Calculated properties

DFT (r2SCAN) run on Gd2TiO5 in P21/c, at 300 K finished: 100 × F_cubic/F_harmonic at classical thermal displacements = 15, % of heat-carrying phonon scattering from 4ph processes = 9, 100 × κC/(κP + κC) = 16